Computed values

Calculations on Al3Zn5Sr2 [P-4m2, No. 115] with DFT-r2SCAN yield a lightness (L*) of 81, a CIELAB a* of 4, a CIELAB b* of 0.00 and a chroma (C*ab) of 4.
With DFT-r2SCAN, we obtain for CaNb2O11P2 [C2/c, No. 15] (at 600 K) a κ_lat (a axis) of 2.3 W/m·K, a lattice thermal conductivity along the b axis of 1.6 W/m·K and a phonon thermal conductivity parallel to c of 2.0 W/m·K.